DFT results

Within DFT (r2SCAN), NiCr<sub>3</sub>B<sub>6</sub> (space group Amm2) is found to have a Cr 3d PDOS at E<sub>F</sub> (states/eV/Cr atom) of 0.97, a Ni 3d PDOS at E<sub>F</sub> (states/eV/Ni atom) of 0.44 and a B 2p PDOS at E<sub>F</sub> (states/eV/B atom) of 0.084.